crystal  space group  case  theory  result
BaCdS2  Pnma  -  r2SCAN+rVV10  S_vib(50 K) 26.4 J/(mol K); S_vib(100 K) 63.6 J/(mol K); S_vib(200 K) 119.2 J/(mol K); S_vib(298 K) 155.6 J/(mol K); S_vib(600 K) 223.6 J/(mol K); S_vib(1000 K) 274.0 J/(mol K)
Ti4AuSnC2  P-6m2  on the lattice of V4AuSnC2  PBEsol+DMFT  γ_el 15.072 mJ/(mol K²)